Simulation summary

Task: estimate the PBEsol result for Ca₄FeNi₂C₅ (C2/m, #12) (+3% biaxial strain in the (001) plane, other dimensions held) (remark: not the ground state).
Answer: net magnetic moment 0.16 μB/atom

Q: What does r2SCAN+U+rVV10 give for Na₃MnIn₃Cl₈ (R3̄m, #166)?
A: The net magnetic moment is 0.00 μB/atom.

Task: estimate the HSE06 result for Hg₂MnZnS₂Se₂ (P1, #1).
Answer: net magnetic moment 0.00 μB/atom

Task: estimate the r2SCAN result for Tl₂Cu₃AcF₁₂ (R3̄m, #166).
Answer: net magnetic moment 0.22 μB/atom

Task: estimate the r2SCAN+rVV10 result for MnSbSe₂Cl (C2/m, #12).
Answer: net magnetic moment 0.00 μB/atom

Task: estimate the r2SCAN+rVV10 result for CaMgPb (Pnma).
Answer: net magnetic moment 0.00 μB/atom

Q: What does r2SCAN give for HfZr₃Co₂ (Fmm2, #42)?
A: The net magnetic moment is 0.00 μB/atom.

Q: What does r2SCAN+rVV10 give for Tl2HgS4 (I-4)?
A: The net magnetic moment is 0.00 μB/atom.

Task: estimate the optB86b-vdW result for tetratin triphosphide (R3̄m, #166).
Answer: net magnetic moment 0.00 μB/atom

Q: What does HSE06 give for Li₂CoP₄O₁₂ (P2/c, #13)?
A: The net magnetic moment is 0.00 μB/atom.

Task: estimate the r2SCAN result for V₄MoMn₅ (P4/mmm, #123).
Answer: net magnetic moment 0.26 μB/atom

Task: estimate the r2SCAN+rVV10 result for BaMgSb (I4/mmm, #139).
Answer: net magnetic moment 0.00 μB/atom